With rVV10, we obtain for InSiS3 (space group P-31m, No. 162) a harmonic mean of the directional hole effective masses of 1.327 mₑ, a G_Hill of 17.94 GPa, a VRH Young's modulus of 46.03 GPa, an elastic constant C11 of 112.1 GPa, an elastic constant C12 of 36.01 GPa and an elastic constant C13 of 10.08 GPa. Calculations on holes in LuPdAs (space group P-62m) with r2SCAN + spin-orbit coupling (remark: The undoped crystal's own electrons and holes change the coefficient by 10 μV/K or more up to 10²⁰ per cm³ at 300 K, up to 10²¹ at 600 K and up to 10²¹ at 900 K, and the second set's often at heavier doping and lower temperature too. Those values, of which some even have their sign reversed, hang on the overlap, and on giving electrons and holes the same relaxation time. r2SCAN can close a real gap. HSE06 gives these bands no gap) yield a Seebeck coefficient at 600 K and a carrier concentration of 1e+18 cm⁻³ of -1 μV/K, a Seebeck coefficient at 600 K and a carrier concentration of 1e+19 cm⁻³ of -1 μV/K, a Seebeck coefficient at 600 K and a carrier concentration of 1e+20 cm⁻³ of 5 μV/K and a Seebeck coefficient at 600 K and a carrier concentration of 1e+21 cm⁻³ of 39 μV/K. With r2SCAN+rVV10, we obtain for MoTa2S6 (space group C2/m, No. 12) a plasma frequency ωp of 1.55 eV, an rms electron group velocity at EF of 2.66 ×10⁵ m/s, an electrical resistivity times electron MFP of 58.7 ×10⁻¹⁶ Ω m², a minimum plasma frequency of 0.87 eV, an ωp,max of 2.31 eV and a ρλ product along the best axis of 28.4 ×10⁻¹⁶ Ω m². With r2SCAN+rVV10, we obtain for Ta6TeSe2 (space group C2/m) a (ρλ)_max (worst transport axis) of 41.3 ×10⁻¹⁶ Ω m². Calculations on CeNa2Rb3F9 (space group P-3m1, No. 164) with r²SCAN yield an effective mass of holes in the a–b plane of 5.5 mₑ. Calculations on Al2PSb (space group R3m) with PET-OMAD-S+D3(BJ) (machine-learned potential) yield a lowest Γ-point phonon frequency excluding acoustic modes (imaginary reported as negative) of 39.51 cm-1. Calculations on Al3Ag (space group R-3m, No. 166) with r²SCAN yield an average Bader volume per Ag atom of 19.2 Å^3 and an average Bader volume per Al atom of 15.3 Å^3. Calculations on PtFeSi2 (space group Pmc21, No. 26) with r²SCAN yield an atomic volume of 13.3 Å^3/atom. Calculations on Li2CeP2 (space group P-3m1) with r²SCAN yield a band center of the strongest IR absorption of 316 cm-1, an integrated IR intensity (strongest peak) of 1419 km/mol, a ΣI_IR of 3527 km/mol and a maximum polar-mode LO frequency ωLO of 410 cm-1. Calculations on Rh4HfMg3 (space group P4/mmm, No. 123) with r²SCAN yield a second-order elastic constant C11 of 251 GPa, a second-order elastic constant C12 of 92.2 GPa, a second-order elastic constant C13 of 98.7 GPa, a second-order elastic constant C33 of 229 GPa, a second-order elastic constant C44 of 79.0 GPa and a second-order elastic constant C66 of 70.7 GPa. Calculations on ZrPt3TeSe7 (space group P3m1, No. 156) (pressurized to 1.5 GPa) with rev-vdW-DF2 yield a DOS within ~0.4 eV of EF of 0.317 states/eV per atom. Calculations on AlAgSr2 (space group Amm2, No. 38) with GGA-PBEsol yield a lowest Γ-point phonon frequency excluding acoustic modes (imaginary reported as negative) of 75.07 cm-1, an electron-phonon coupling constant λ of 0.406 and an electron mean free path λ (300 K) of 5.756 nm. Calculations on gadolinium trihydride (GdH3) (space group P-3c1, No. 165) with r²SCAN yield a ΘCW of -13 K. As measured, it has a Curie-Weiss temperature of -3 K (polycrystal, inverse susceptibility). Calculations on hole transport in Nb3TeI7 (space group P3m1, No. 156) with HSE06 + spin-orbit coupling yield a largest ratio of power factor to scattering time at 300 K of 6.2 ×10¹⁰ W/(m K² s), a largest ratio of power factor to scattering time at 600 K of 9.7 ×10¹⁰ W/(m K² s) and a largest ratio of power factor to scattering time at 900 K of 11 ×10¹⁰ W/(m K² s). Calculations on the (11-20) K2SnN6H12 surface (space group R-3, No. 148) (top layer H, then H, H, N, H, H, 2 N and H) with r²SCAN yield an E_surf of 0.13 J m⁻². Calculations on Ag2InF5 (space group Cmcm) (+1% biaxial strain in the (010) plane, other dimensions held) with HSE yield a calculated bandgap energy of 2.98 eV. Calculations on Ca2Bi2Se5 (space group P-3m1) with r2SCAN+rVV10 shifted to the HSE06 gap yield a calculated blueshift of the absorption onset from the bandgap of 0.49 eV, an energy at which direct absorption first reaches 10 per micrometre of 2.43 eV, a direct absorption coefficient at 589 nm of 1.9 per μm and an ideal solar cell efficiency for a 0.5 μm thick absorber with direct absorption only of 20.8 %. Calculations on VMnCo2Sb2 (space group P-4m2) (double counting: fixed, bands: r2scan, kelvin: 600, wavelength: 5000) with r2SCAN+DMFT at 600 K with no U on the anions and a fixed double counting yield an Eg from paramagnetic DMFT optics of 0.0 eV, a DMFT-calculated reflectivity R at λ = 5000 nm of 62 %, an optical absorption coefficient α at λ = 5000 nm (DMFT) of 10.1 per μm, a ∫σ_DMFT(ω)dω/∫σ_band(ω)dω for ħω below 0.5 eV of 33 %, a solar absorptance αs of a planar surface (DMFT) of 45 % and a visible light transmittance of a 10 nm metal film (DMFT) of 20 %. Calculations on ordered HgS0.25Te0.75 (space group R3m, No. 160) with r2SCAN+SOC (remark: doubtful: it includes the strain energy of another functional's geometry) yield a formation energy from the elements of -0.21 eV per atom. With r²SCAN, we obtain for the (110) In2RhIr surface (space group Fm-3m, No. 225) (film thickness 11.3 Å) a DOS within ~0.2 eV of EF of 0.442 states/eV per atom. Calculations on VAgF5 (space group C2/c, No. 15) (double counting: following, bands: pbesol, kelvin: 600) with PBEsol+DMFT at 600 K, paramagnetic yield a DMFT band gap in the paramagnetic phase of 0.0 eV, a largest long-time local moment (z component, paramagnetic DMFT) of 1.95 μ_B and a max. local √⟨m_z²⟩ (DMFT) of 2.14 μ_B. With RS-DDH, we obtain for Al5Sb3Se3 (space group Pmm2, No. 25) (+2.4% strain along the [010] axis, no transverse cell relaxation) a calculated smallest direct gap of 1.486 eV. Calculations on Mo2HfSe2Te4 (space group P3m1, No. 156) with PET-OMat-S (machine-learned potential) (remark: doubtful: it includes the strain energy of another functional's geometry) yield a formation energy from the elements of -0.56 eV per atom. With r²SCAN, we obtain for MgNb2Co3Sb3 (space group Cc) a bulk/shear modulus ratio of 1.71, a speed of longitudinal sound waves of 5.73 km s⁻¹, a transverse speed of sound of 3.28 km s⁻¹, an average sound velocity of 3.65 km s⁻¹, a Debye temp. of 419 K and a minimum lattice thermal conductivity of 1.0 W/mK.